compound  symmetry  functional  unit cell volume [Å³]  number of atoms in the cell
Mn5(HPO4)2(PO4)2·4H2O  C2/c  r2SCAN+U  1518  156